Simulation summary

At the r2SCAN+rVV10 level, C3H5LiO2 in P21/c shows a stacking period per layer in the parent crystal of 9.44 angstrom and a shortest interlayer contact distance d_min of 2.44 angstrom.